Computed values

compound & space group & theory & electron effective mass [m₀] \\
\hline
C18H10S2 & P21/c & r2SCAN+rVV10 & 3.40 \\
monoclinic PbGe$_{2}$Cl$_{6}$ & C2/m, No. 12 & DFT-r2SCAN & 0.53 \\